r2SCAN+rVV10 predicts that SbTeI in C2/m, No. 12 has a constant-volume specific heat capacity at 298 K of 0.195 kJ/(kg K). r2SCAN+rVV10 gives OsOCl2 in Immm a constant-volume specific heat capacity at 298 K of 0.298 kJ/(kg K). r2SCAN+U gives BaVO₃ in P1, No. 1 a constant-volume specific heat capacity at 298 K of 0.423 kJ/(kg K). r2SCAN gives KSmF₄ in Pnma, No. 62 a constant-volume specific heat capacity at 298 K of 0.501 kJ/(kg K). r2SCAN gives BaWTeO₅F₂ in P2₁/c, No. 14 a constant-volume specific heat capacity at 298 K of 0.347 kJ/(kg K). r2SCAN gives MgIn2(BO3)2 in P-1 a constant-volume specific heat capacity at 298 K of 0.497 kJ/(kg K). r2SCAN gives half-Heusler DyNiSb a constant-volume specific heat capacity at 298 K of 0.210 kJ/(kg K). r2SCAN+rVV10 gives Rb₆CaI₈ in R-3, No. 148 a constant-volume specific heat capacity at 298 K of 0.236 kJ/(kg K). r2SCAN gives Ag2FeSiS4 in Pc a constant-volume specific heat capacity at 298 K of 0.414 kJ/(kg K). r2SCAN predicts that YF₃ in Cmcm, No. 63 has a constant-volume specific heat capacity at 298 K of 0.582 kJ/(kg K). r2SCAN+rVV10 predicts that Li2HgBr4 in I-4 has a constant-volume specific heat capacity at 298 K of 0.306 kJ/(kg K). r2SCAN predicts that Sr₄(CN₂)N₂ in Pnma, No. 62 has a constant-volume specific heat capacity at 298 K of 0.438 kJ/(kg K).